First-principles data

Compound, Space group, Theory, Result
GdAu4In, F-43m, GGA-PBE, conventional cell volume (24 atoms) 503.3 Å³
half-Heusler HfCoSb, -, optB86b-vdW, unit cell volume 218.8 Å³; number of formula units Z 4
C54 titanium disilicide, -, PET-OMat-S (machine-learned potential), cell volume 339.4 Å³; number of atoms in the cell 24
Ga2InB3Sb6, P3m1, rev-vdW-DF2, conventional cell volume (Z = 1) 263.1 Å³